Simulation summary

Task: estimate the r²SCAN result for a (001)-oriented surface of monoclinic Al8 Fe3 (C2/c) (Al-terminated, with Fe, Al and Al beneath).
Answer: outward relaxation of surface Al atoms relative to the slab center -0.03 Å

Task: estimate the HISS+SOC result for SrPbSO6 (P312) (remark: doubtful).
Answer: directionally averaged hole effective mass (harmonic mean) 5.949 mₑ

Q: What does PET-OMat-S+D3(BJ) (machine-learned potential) give for orthorhombic Hg2 In1 K1 Se4 (I222) (remark: without LO-TO splitting)?
A: The maximum zone-center phonon frequency (no LO-TO splitting) is 232 cm^-1.

Q: What does HSE06 give for N_C at the Ti(0001)/4H-SiC(0001) interface (3.05×10¹⁴ atoms/cm²) (remark: an idealized interface; the same calculation in r2SCAN failed its lab check on Si and Ge)?
A: The E(X_C, interior of 4H-SiC) − E(X, main interface site) is 0.95 eV, the substitutional site energy on the C site in the fourth atomic layer of 4H-SiC, relative to the main interface site is 0.49 eV and the layer-resolved impurity site energy, carbon site, atomic layer 2 of SiC (4H polytype), vs. main interface site is 0.00 eV.

Q: What does r²SCAN give for Sc2PdCu2 (P4/mbm)?
A: The average Bader charge of Sc is 1.59 e, the average Bader charge of Pd is -1.10 e and the average Bader charge of Cu is -1.04 e.

Q: What does r²SCAN give for monoclinic La1 Nb1 O12 P2 S1 (Cc)?
A: The Nb quadrupolar coupling constant CQ (absolute value) is 65.6 MHz, the highest Nb NQR frequency is 10.8 MHz, the EFG Vzz (S) is -3.01 ×10²¹ V/m², the sulfur electric field gradient (EFG) asymmetry parameter is 0.41, the S quadrupolar coupling constant CQ (absolute value) is 5.05 MHz and the highest S NQR frequency is 2.60 MHz.

Task: estimate the r2SCAN with HSE06 band edges result for La on Pd's site in LaPdSbO6 (P312) (remark: further charges may be stable).
Answer: N_unpaired (q = 0) 1 and N_unpaired (q = -1) 0.00

Task: estimate the r²SCAN result for a (100)-oriented surface of cubic Ac1 P1 (Fm-3m).
Answer: E_vac − E_VBM 3.68 eV